DFT results

Compound  Space group  Case  Functional  Remark  net spin moment [μ_B/atom]
AgHoS₂  R-3m  -  r²SCAN+rVV10  4f moments left out  0.00
FeTa₂  I4/mmm  -  r2SCAN meta-GGA  -  0.28
Co₂GdSi₂  P4/mmm  using the GdIr₂Si₂ cell parameters  r2SCAN meta-GGA  -  0.19
CrGa₂Rh₄Sc  P4/mmm  -  r2SCAN meta-GGA  -  0.00
Se₃V₂  P-31c  -  r2SCAN meta-GGA  -  0.80
Sc5Ir2O12  C2/m  -  PBE0  -  0.00
AlCo₃Ti₂  P4/mmm  (001)-plane biaxial strain: -2.25%  r2SCAN meta-GGA  doubtful  0.35
Cr₂TiV₆  C2/m  -  r2SCAN meta-GGA  -  0.21
Sr3Al2N4  Pnma  -  r2SCAN meta-GGA  -  0.00
MnO₅Zn₄  Cm  -  r²SCAN+U  -  0.00
Cu2NiHfO6  R3  -  r²SCAN+U  -  0.20
BiO₁₂SmV₂W₂  P2₁  -  r²SCAN+U  4f moments left out  0.22